First-principles data

* NiHfF7 [P21], start: r²SCAN: G0W0@r2SCAN band gap by G0W0 from r2SCAN 2.13 eV, least direct gap within one spin by G0W0 from r2SCAN 2.17 eV, splitting of the conduction edge between the spins by G0W0 from r2SCAN 4.96 eV, splitting of the valence edge between the spins by G0W0 from r2SCAN 0.57 eV